{"formula": "rhombohedral CdPd4Sc3", "sg": "#166", "xc": "r²SCAN", "volume of the conventional unit cell (hexagonal axes) [Å³]": 421.0, "number of atoms in the cell": 24}
{"formula": "monoclinic AsIn3S2Se4", "sg": "#8", "xc": "HSE06+D3(BJ)", "volume of the conventional unit cell (Z = 2) [Å³]": 454.8}
{"formula": "PrAgO", "sg": "P4/nmm", "xc": "r²SCAN", "volume of the conventional unit cell (6 atoms) [Å³]": 121.3, "volume per atom [Å³]": 20.22}
{"formula": "monoclinic Ba4CdP4Zn", "sg": "#4", "xc": "r2SCAN+rVV10", "volume of the conventional unit cell [Å³]": 588.0, "number of formula units Z": 2}
{"formula": "hexagonal HgSe2Zn", "sg": "#186", "xc": "Stillinger-Weber (force field)", "volume of the conventional unit cell [Å³]": 202.2, "number of formula units Z": 2}
{"formula": "cubic LuMg2", "sg": "#227", "xc": "PBEsol", "volume of the conventional unit cell [Å³]": 582.0, "number of formula units Z": 8}
{"formula": "CuCd2GaTe4", "sg": "I-42m", "xc": "GAM", "volume of the conventional unit cell [Å³]": 549.6, "number of formula units Z": 2}
{"formula": "rhombohedral AgBa4Li3Pd4Zn4", "sg": "#160", "xc": "PET-OMat-S (machine-learned potential)", "volume of the conventional unit cell (hexagonal axes, Z = 3) [Å³]": 1214}
{"formula": "rhombohedral GaSeTeTl", "sg": "#160", "xc": "r2SCAN+D3(BJ)", "volume of the conventional unit cell (hexagonal axes) [Å³]": 361.1, "number of formula units Z": 3, "volume per atom [Å³]": 30.09}
{"formula": "C14 Al2Hf", "xc": "PBE", "volume of the conventional unit cell [Å³]": 208.1, "number of formula units Z": 4}
{"formula": "triclinic Ag2BGaS3Se", "sg": "#1", "xc": "PET-OMAD-S (machine-learned potential)", "volume of the conventional unit cell [Å³]": 151.4, "number of atoms in the cell": 8}
{"formula": "orthorhombic Hf2O6Pd", "sg": "#60", "xc": "r²SCAN", "volume of the conventional unit cell (Z = 4) [Å³]": 421.2}
{"formula": "tetragonal Heusler FeRh2Sn", "xc": "r²SCAN", "volume of the conventional unit cell (8 atoms) [Å³]": 119.4, "volume per atom [Å³]": 14.93}
{"formula": "cubic Ba2MnO6Ti", "sg": "#225", "xc": "r2SCAN+U", "volume of the conventional unit cell (Z = 4) [Å³]": 492.8, "volume per atom [Å³]": 12.32}
{"formula": "monoclinic FeO3Rb3", "sg": "#12", "xc": "r2SCAN+U", "volume of the conventional unit cell [Å³]": 565.0, "number of formula units Z": 4, "volume per atom [Å³]": 20.18}
{"formula": "monoclinic Fe2MnPd2Pt", "sg": "#12", "xc": "r²SCAN", "volume of the conventional unit cell [Å³]": 170.6, "number of formula units Z": 2}
{"formula": "cubic AgHf7Pd16Sn8", "sg": "#225", "xc": "r²SCAN", "volume of the conventional unit cell (Z = 4) [Å³]": 2249}
{"formula": "LiOsAs", "sg": "P4/nmm", "xc": "r²SCAN", "volume of the conventional unit cell [Å³]": 99.12, "number of atoms in the cell": 6}
{"formula": "hexagonal C3SnV4", "sg": "#194", "xc": "PBE", "volume of the conventional unit cell [Å³]": 178.7, "number of formula units Z": 2}
{"formula": "Rb2CuNbTe4", "sg": "Fddd", "xc": "r2SCAN+rVV10", "volume of the conventional unit cell [Å³]": 2302, "number of atoms in the cell": 64}
{"formula": "tetragonal CaO4W", "sg": "#88", "xc": "PBEsol, at 300 K with vibrations, on the crystal relaxed again in that", "volume of the conventional unit cell [Å³]": 311.5, "number of atoms in the cell": 24}
{"formula": "trigonal HSTa", "sg": "#164", "xc": "r2SCAN+rVV10", "volume of the conventional unit cell [Å³]": 81.06, "number of formula units Z": 2, "volume per atom [Å³]": 13.51}
{"formula": "Sr2N", "sg": "R-3m", "xc": "PBEsol", "volume of the conventional unit cell (hexagonal axes) [Å³]": 258.2, "number of atoms in the cell": 9}
{"formula": "KBaZrTaO6", "sg": "F-43m", "xc": "r²SCAN", "volume of the conventional unit cell [Å³]": 553.6, "number of atoms in the cell": 40, "volume per atom [Å³]": 13.84}
{"formula": "orthorhombic NbPb4Rh6Ti", "sg": "#65", "xc": "PET-MAD-S 1.6 (machine-learned potential)", "remark": "doubtful: it relaxed to a cell whose proportions differ from the given one's by over 8%", "volume of the conventional unit cell [Å³]": 429.8, "number of formula units Z": 2}
{"formula": "cubic C6Fe20In3", "sg": "#225", "xc": "PBE", "volume of the conventional unit cell (Z = 4) [Å³]": 1228}
{"formula": "monoclinic Fe4In2Ni", "sg": "#12", "xc": "PBEsol", "volume of the conventional unit cell (14 atoms) [Å³]": 187.7}
{"formula": "NbRu", "sg": "P4/mmm", "xc": "PBEsol", "volume of the conventional unit cell (2 atoms) [Å³]": 30.87}
{"formula": "hexagonal LaNiSb", "sg": "#194", "xc": "LDA", "volume of the conventional unit cell [Å³]": 134.2, "number of atoms in the cell": 6}
{"formula": "monoclinic CuF7SrZn", "sg": "#11", "xc": "r²SCAN", "volume of the conventional unit cell [Å³]": 252.4, "number of formula units Z": 2}
{"formula": "monoclinic CrHfO6Sr2", "sg": "#12", "xc": "PBE+U", "volume of the conventional unit cell (20 atoms) [Å³]": 254.8}
{"formula": "rhombohedral Au4Ge3", "sg": "#166", "xc": "PBE+D3", "remark": "doubtful: it relaxed to a cell whose proportions differ from the given one's by over 8%", "volume of the conventional unit cell (hexagonal axes, Z = 3) [Å³]": 405.3, "volume per atom [Å³]": 19.30}